{"compound": "Y3Rh2Au3", "space_group": "P-62m", "method": "r2SCAN meta-GGA", "unit cell volume (8 atoms) [Å³]": 165.8}
{"compound": "Ga2ScAlO6", "space_group": "R3, No. 146", "method": "GGA-PBE", "unit cell volume (hexagonal axes, Z = 3) [Å³]": 305.2, "volume per atom [Å³]": 10.17}
{"compound": "As4Se3", "space_group": "R-3m, No. 166", "method": "r2SCAN+D3(BJ)", "unit cell volume (hexagonal axes) [Å³]": 479.0, "number of formula units Z": 3}
{"compound": "La2ScGaO6", "space_group": "C2/m, No. 12", "method": "r2SCAN+rVV10", "unit cell volume [Å³]": 248.1, "number of atoms in the cell": 20}
{"compound": "Mg3B5C", "space_group": "P-62m", "method": "GGA-PBE", "unit cell volume (9 atoms) [Å³]": 83.16}
{"compound": "Y2Hf2N3", "space_group": "C2/m", "method": "GGA-PBEsol", "unit cell volume [Å³]": 207.2, "number of atoms in the cell": 14, "volume per atom [Å³]": 14.80}
{"compound": "Nb6Al7", "space_group": "R-3m, No. 166", "method": "r2SCAN meta-GGA", "unit cell volume (hexagonal axes, Z = 3) [Å³]": 634.1}
{"compound": "InGa2Al2P5", "space_group": "Pm, No. 6", "method": "GGA-PBEsol", "unit cell volume (20 atoms) [Å³]": 424.4, "volume per atom [Å³]": 21.22}
{"compound": "Hf2SnO6", "space_group": "P-3m1", "method": "GGA-PBEsol", "unit cell volume (9 atoms) [Å³]": 97.04}
{"compound": "TaRuAl", "space_group": "Imma, No. 74", "method": "HSE06 hybrid DFT", "unit cell volume [Å³]": 181.3, "number of atoms in the cell": 12}
{"compound": "DyMg2Zn", "space_group": "F-43m, No. 216", "method": "r2SCAN meta-GGA", "unit cell volume [Å³]": 342.7, "number of atoms in the cell": 16}
{"compound": "H5PCl2", "space_group": "Imm2, No. 44", "method": "vdW-DF2", "unit cell volume [Å³]": 306.1, "number of formula units Z": 2}
{"compound": "CrWF6", "space_group": "I4/m, No. 87", "method": "r2SCAN+U", "unit cell volume [Å³]": 235.7, "number of atoms in the cell": 16}
{"compound": "Pa2Os2Sn", "space_group": "P4/mbm", "method": "r2SCAN meta-GGA", "unit cell volume [Å³]": 210.1, "number of formula units Z": 2, "volume per atom [Å³]": 21.01}
{"compound": "In2O3", "space_group": "C2/c, No. 15", "method": "PET-OMAD-S (machine-learned potential)", "unit cell volume (Z = 4) [Å³]": 347.0}
{"compound": "Pb2ZnSnTe4", "space_group": "P2/m, No. 10", "method": "SevenNet-l3i5 (machine-learned potential)", "unit cell volume [Å³]": 254.5, "number of atoms in the cell": 8}